Computed values

Within r²SCAN+rVV10 shifted to the HSE06 gap, rubidium silver vanadium sulfide (RbAg2VS4) (Ama2) is found to have a refractive index at long wavelengths of 2.43, an electronic permittivity of 5.88, a refractive index at 589 nm of 2.98, a birefringence at long wavelengths of 0.116, a birefringence at 589 nm of 0.166 and an onset of direct absorption at 1 per μm of 2.10 eV.
Within r2SCAN, Ga2AlAs2Sb (P3m1) is found to have a bulk modulus of 64 GPa.
potassium cobalt oxide (K3Co2O4) (C2/c) was studied in HSE06, where its sizes of the largest moments within atomic spheres (Co) equals 1.68 μB.
The 119Sn Mössbauer spectrum of Cs3Sn2I2Br5 (I4/mmm) was studied in r²SCAN+rVV10, where its isomer shift against CaSnO3 or SnO2 (Sn) equals 4.02 mm/s, its quadrupole splitting (Sn) equals 0.15 mm/s, its field gradient Vzz (Sn) equals -1.87 ×10²¹ V/m² and its field gradient's asymmetry (Sn) equals 0.00.
DyPo (Fm-3m) was studied in r²SCAN+rVV10, where its nearest neighbours (Dy–Po) equals 3.13 Å.
Within r²SCAN+rVV10 shifted to the HSE06 gap, SrAgTeI (R-3m) is found to have a refractive index at 589 nm (across c) of 2.55 and a refractive index at 589 nm (along c) of 2.48.
Ca and Mg on each other's sites in CaMg2N2 (P-3m1) (charge: 0) was studied in r2SCAN, where its energy to exchange two nearby atoms equals 2.06 eV.
Within PBEsol, the point defect N(O) (site 2 of 4) in magnesium zirconium tantalum oxide (MgZrTa2O8) (P2) (1 in every 16 substituted) is found to have a net spin moment of the cell of 1 μB.
HP-bismuth(III) oxide ((0001) plane strained biaxially by +0.8%) was studied in r²SCAN+D4, where its mean electronic relative permittivity equals 6.271, its long-wavelength refractive index (mean over directions) equals 2.504 and its birefringence (extraordinary less ordinary index) equals 0.046. Measurements on unstrained Bi2O3 (cubic) find a refractive index of 2.42 (at 589 nm).
Within HSE06, hydrogen sulphide (I4_1/acd) is found to have a computed band gap of 4.4 eV.
Within r2SCAN, cesium technetium hydride (Cs3TcH8) (I-42m) is found to have an electron density of states mass of 2.0 m_e, an effective density of conduction states at 300 K of 7.3e+19 per cm³, a distance to the next conduction band of 0.22 eV, a hole mass of 16 m_e, a hole density of states mass of 11 m_e and an effective density of valence states at 300 K of 9e+20 per cm³.
potassium rubidium mercury phosphide (K3RbHgP2) (R3m) was studied in HSE06, where its computed smallest direct gap equals 1.643 eV.
the Pd-Ag-Al compound Pd8AgAl2 (Immm) was studied in r2SCAN, where its mean Bader charge (Pd) equals -0.49 e, its mean Bader charge (Ag) equals 0.11 e and its mean Bader charge (Al) equals 1.91 e.
Within MACE-MPA-0 (machine-learned potential), magnesium lead tin telluride (MgPbSnTe3) (P3m1) (remark: without LO-TO splitting) is found to have a top optical phonon of 199 cm-1.
CuAlGaS3Br (Cm) was studied in PBEsol, where its mean electron mass equals 0.21 m_e.
the Cu-Ag-Au compound Cu2Ag5Au4 (P2/m) was studied in r2SCAN, where its interband ε2 (3 eV) equals 5.9 and its interband ε2 (5 eV) equals 3.9.